crystal; space group; case; method; remark; result
NiCuAg; Imma, no. 74; 4.5 GPa; r²SCAN; -; volume 12.7 Å³/atom
CrGeNbO6; P4_2nm, no. 102; -; r²SCAN+U; -; "nearest neighbours (Ge–O) 1.88 Å; nearest neighbours (Nb–O) 1.94 Å; nearest neighbours (Cr–O) 1.97 Å"
GeSiSe3; C2/m, no. 12; substitutional F on the Se site, 4i site at (0.31, 0, 0.12); r²SCAN+rVV10 with HSE06 band edges; -; "zero phonon line (electron capture at charge 0) 0.83 eV; relaxation energy (electron capture at charge 0) 0.39 eV; mean phonon energy (electron capture at charge 0) 17 meV; lower bound on the Huang Rhys factor (electron capture at charge 0) 23.2; classical barrier to nonradiative capture (electron capture at charge 0) 0.12 eV; emission peak if radiative (electron capture at charge 0) 0.43 eV"
Nb4W5Mo; P4/mmm, no. 123; -; r²SCAN; -; volume 16.6 Å³/atom
Cd3HgZn4S8; R3m, no. 160; -; Stillinger-Weber (force field); -; volume 22.2 Å³/atom
Hf2PSe2; R-3m, no. 166; -; r²SCAN+rVV10; -; calculated band gap 0.00 eV
PZT 50/50; P4mm, no. 99; -; r²SCAN; -; "powder d 12.0 pm/V; largest d with pump and harmonic polarised alike 14.1 pm/V; Miller ratio 0.101 pm/V"
LaIrPtSi2(100) surface; P4/nmm, no. 129; 4.2 Å slab; GGA-PBEsol; -; surface energy 1.71 J/m2
Li3IrO4; P-1, no. 2; substitutional K on the Li site (site 1 of 2), 1 in every 18 substituted; r²SCANh; -; "calculated widest gap near the Fermi level 1.807 eV; calculated gap between filled and empty levels 1.807 eV; net spin moment of the cell 0.000 μB; largest spin moment on one atom 0.993 μB"
CsPdF3; Pm-3m, no. 221; -; r²SCAN; -; "mean on site force constant (Cs) 53 N/m; mean on site force constant (Pd) 211 N/m; mean on site force constant (F) 71 N/m"
Sc3GaP4; Pm, no. 6; -; r²SCAN; -; mean distance from the Sc site to its 4 nearest neighbours 2.593 Å
Y3S5; P63/mmc; -; r²SCAN+rVV10; the magnetic order is undecided; "largest atomic moment 0.19 μB; magnetisation 0.05 T; size of the spin polarisation at Fermi level 48 %; lead of parallel spins over the best other order 0.0 meV per magnetic atom"
Cu7Sn; Fm-3m, no. 225; -; r²SCAN; -; "absorption of a small sphere in water (400 to 700 nm) 22 μm²/μm³; absorption of a small sphere in water (700 to 1350 nm) 2.0 μm²/μm³"
Mn2Pd5Si; Pbam, no. 55; -; r²SCAN; -; "states at the Fermi level per eV per atom of its element (Mn 3d) 0.081; states at the Fermi level per eV per atom of its element (Pd 4d) 0.12; states at the Fermi level per eV per atom of its element (Si 3p) 0.33"
Gd3ReO8; P2_1/c, no. 14; -; r²SCAN; -; "energy above hull 0.0 meV/atom; cohesive energy 6.59 eV/atom; density 8.69 g/cm³; formation energy with spin-orbit coupling -3.061 eV/atom"
sodium antimonite; C2/c, no. 15; -; GGA-PBEsol; doubtful; "mean electronic relative permittivity 4.663; long-wavelength refractive index (mean over directions) 2.159"
NiRh4CuGa2; P4/mmm, no. 123; -; r²SCAN; -; "interband ε2 (3 eV) 14; interband ε2 (5 eV) 6.1"
MgNiF4; I41md; -; r²SCAN+U; -; "bulk over shear modulus 2.34; longitudinal sound speed 6.69 km/s; transverse sound speed 3.49 km/s; mean sound speed 3.91 km/s; Debye temperature 523 K; minimum lattice thermal conductivity 1.5 W/(m K)"
In2Te5(I); Cc; electrons; r²SCAN + SOC; The undoped crystal's own electrons and holes change the coefficient by 10 μV/K or more up to 10¹⁸ per cm³ at 900 K, and the second set's often at heavier doping and lower temperature too. Those values hang on the gap, and on giving electrons and holes the same relaxation time. r2SCAN usually makes a gap too narrow. HSE06 gives these bands a gap of 1.22 eV; "Seebeck coefficient at 600 K (doping 1e+18 per cm³) -528 μV/K; Seebeck coefficient at 600 K (doping 1e+19 per cm³) -333 μV/K; Seebeck coefficient at 600 K (doping 1e+20 per cm³) -158 μV/K"
CuAuSe4; P2_1/m, no. 11; interstitial H, at the chemical potential limit most favorable to the defect; r²SCAN with HSE06 band edges; -; formation energy with Fermi level in mid gap 1.07 eV
In2Sn3S7; P2_1/m, no. 11; -; HSE06 with spin-orbit coupling where it matters, over all directions; -; mean electron mass 0.57 m_e
Rb2MnVF6; Fm-3m, no. 225; -; r²SCAN+U; -; "mean spins with what they induce (Mn) 5 μB; mean spins with what they induce (V) 3 μB"
TiSi2(010) [Cmcm] contact to anti-Ruddlesden–Popper Ca4Bi2O(001); -; -; r²SCAN+rVV10 with HSE06 band edges; this method failed a lab check: a barrier's change between two metals on one substrate; "electron barrier 0.486 eV; hole barrier 0.437 eV"
Cu2HgGeTe2Se2; C2, no. 5; substitutional Mg on the Cu site, at the chemical potential limit most favorable to the defect; r²SCAN+rVV10 with HSE06 band edges; further charges may be stable; "formation energy with Fermi level at valence band top (charge +1) 0.44 eV; formation energy with Fermi level at valence band top (charge 0) 0.86 eV"
HfIrPd2; P4/mmm, no. 123; -; r²SCAN; -; calculated band gap with spin-orbit coupling 0.00 eV
Cd2Sn2AsP3; C2, no. 5; substitutional O on the P site, 2b position, fractional coordinates 0, 0.75, 0.5; r²SCAN+rVV10 with HSE06 band edges; further charges may be stable; "transition level above valence band (+1/-1) 0.73 eV; transition level below conduction band (+1/-1) 0.23 eV"
Be11PtSe12; Pmna; -; r²SCANh; -; energy of formation -0.72 eV/atom
strontium hydride iodide; P4/nmm, no. 129; holes; r²SCAN + SOC; -; "highest power factor over relaxation time (300 K) 4.0 ×10¹⁰ W/(m K² s); highest power factor over relaxation time (600 K) 10 ×10¹⁰ W/(m K² s); highest power factor over relaxation time (900 K) 19 ×10¹⁰ W/(m K² s)"
Ba2Sb2O5; P2_1/c, no. 14; -; MACE-MPA-0+D3(BJ) (machine-learned potential); -; bulk modulus 63 GPa
SrMg2H6; P4/mmm, no. 123; 16 GPa; optB86b-vdW; -; lowest optical phonon at the zone centre (negative if imaginary) -375.5 cm⁻¹
CrFeNi2; P4/mmm, no. 123; -; r²SCAN; -; "field gradient Vzz (Ni) 2.10 ×10²¹ V/m²; field gradient's asymmetry (Ni) 0.75; quadrupole coupling size (Ni) 8.23 MHz; highest NQR line (Ni) 4.49 MHz"
Sr3Cr(BO3)3; R-3, no. 148; -; r²SCAN+U; -; "quadrupole coupling size (B) 2.70 MHz; highest NQR line (B) 1.36 MHz"